Computed values

Within r2SCAN+rVV10 with HSE06 band edges, the point defect Li_Zn in ZnMgTeSe (R3m, rhombohedral) (in the growth that favours it most) is found to have a ΔHf (EF = E_VBM + Eg/2) of 0.01 eV.